FH2Li3 (space group P-3m1) / HSE06+BSE / binding energy of the lowest direct exciton: 0.672 eV / energy of the lowest bright exciton: 4.787 eV / refractive index at 589 nm with excitons: 1.984
Y2Pd4ZnSi3 (space group P-4m2) / r²SCAN / width of hyperbolic range: 0.00 eV / mean interband ε2 from 800 to 2500 nm: 34
sodium holmium plutonium telluride Na2HoPuTe4 (space group P2/m) / r2SCAN+rVV10 (remark: 4f levels left out) / energy above hull: 1 meV/atom / density: 6.35 g/cm³ / net moment without 4f moments: 0.00 μB per formula unit
CdGaSSb (space group R3m), (11-20)-plane biaxial strain: -1.5% / r²SCAN / strain normal to the (11-20) plane: 1.107 %
amorphous Si0.53Mg0.31Sr0.16O1.53 / r2SCAN+rVV10 (remark: a learned potential made the glass) / density: 3.02 g/cm³
GeO2 (110) (P42/mnm)/AlAs (110) (F-43m) junction / r2SCAN+rVV10 / work of separation: 0.88 J/m² / shortest distance across: 1.81 Å / interface dipole: 1.74 eV
palladium gold antimonide PdAu2Sb4 (space group C2/m) / r²SCAN / absorption of a small sphere in water (400 to 700 nm): 13 μm²/μm³ / absorption of a small sphere in water (700 to 1350 nm): 3.0 μm²/μm³
SrLaCuN2 (space group Pnma) / r²SCAN / density: 5.88 g/cm³ / energy above competing phases: -20 meV/atom / cohesive energy: 4.80 eV/atom
antifluorite Na2Te, evaluated at temperature T = 300 K / r2SCAN+rVV10 / median free path (heat carriers): 33 nm / median speed (heat carriers): 1.9 km/s / median lifetime (heat carriers): 18 ps
PbZrO3 (space group Cm) / r²SCAN / mean electronic relative permittivity: 5.513 / long-wavelength refractive index (mean over directions): 2.348 [measured: PbZrO3 (Pbam): electronic permittivity 4.8, refractive index 2.2 (at 589 nm, greatest principal value)]
NiSi(001)/Si(001) interface with Pd substituted for Ni, impurity sheet density 0.56×10¹⁴ cm⁻² / r²SCAN (remark: the contact is strongly strained; an idealized interface; this method failed its lab check) / segregation energy (from the interior of NiSi): -0.35 eV
Pd7SnBi2As2 (space group I4/mmm) / r²SCAN / reflectance (450 nm): 63 % / reflectance (550 nm): 69 % / reflectance (633 nm): 71 % / reflectance (650 nm): 70 %
CuSbTe2 (space group Pnma), temperature: 600, bands: hse06, carriers: electrons, doping: 19 / strained cells' levels (r2SCAN, without spin-orbit coupling) / electrons' deformation potential: 2.0 eV
amorphous Ta0.64Ba0.36O1.96 / r2SCAN+rVV10 (remark: a learned potential made the glass; this method failed its lab check; its conductivities tend to be low) / Allen-Feldman thermal conductivity (600 K): 0.580 W/(m K)
barium calcium copper fluoride BaCa2CuF8 (space group P-1) / r²SCAN / electron density of states mass: 23 m_e / effective density of conduction states at 300 K: 2.7e+21 per cm³ / distance to the next conduction band of its spin: 3.07 eV / hole density of states mass: 30 m_e / effective density of valence states at 300 K: 4.1e+21 per cm³ / distance to the next valence band of its spin: 0.00 eV
CdCu2GeS2Se2 (space group Pmn21) / r²SCAN / volume: 21.4 Å³/atom